{"compound": "orthorhombic Cd4HgSeTe4", "space_group": "Imm2", "method": "MS1", "unit cell volume [Å³]": 676.7, "number of formula units Z": 2}